1. Sr4MgRe2O12 [P-1]: r2SCAN volume of the unit cell (Z = 1) 249.8 Å³
2. Sr2ZnAsSb [Cmc21]: PET-OMAD-S (machine-learned potential) volume of the conventional unit cell (20 atoms) 580.8 Å³